DFT results

[r²SCAN] molybdenum monocarbide (Cmcm): unit cell volume (Z = 4) = 90.02 Å³
[r²SCAN+rVV10] KLiScBr₅ (C2/c): unit cell volume = 971.8 Å³, number of atoms in the cell = 32, volume per atom = 30.37 Å³
[r²SCAN+rVV10] CsNaTcBr₆ (P3̄1c): unit cell volume (Z = 2) = 681.3 Å³, volume per atom = 37.85 Å³
[r²SCAN+U] NaBaNpBr₆ (P3̄1c): unit cell volume (Z = 2) = 680.4 Å³
[r²SCAN+rVV10] RbSnI3 (Pm-3m): unit cell volume (Z = 1) = 231.4 Å³, volume per atom = 46.28 Å³
[PET-OMAD-S (machine-learned potential)] Al5As4Sb (R3m): unit cell volume (hexagonal axes) = 721.7 Å³, number of formula units Z = 3, volume per atom = 24.06 Å³
[MACE-MPA-0 (machine-learned potential)] Y₆Ga₂SeS₁₁ (Cm): unit cell volume = 936.7 Å³, number of formula units Z = 2, volume per atom = 23.42 Å³
[GGA-PBEsol] RuAlO3 (R-3): unit cell volume (hexagonal axes, Z = 6) = 287.4 Å³
[r²SCAN] In2Ga3As5 (R3m): unit cell volume (hexagonal axes) = 751.6 Å³, number of formula units Z = 3, volume per atom = 25.05 Å³
[HSEsol] ZrAu₂Al (P6₃/mmc): unit cell volume (8 atoms) = 144.1 Å³
[PBEsol+D3(BJ)] HgCd₅S₄Te₂ (P3m1): unit cell volume = 320.8 Å³, number of atoms in the cell = 12
[r²SCAN+rVV10] NaTlHgS2 (C2/m): unit cell volume (20 atoms) = 528.2 Å³, volume per atom = 26.41 Å³